Task: estimate the r2SCAN result for MoB₂ [P6₃/mmc].
Answer: net magnetisation 0.00 μB per formula unit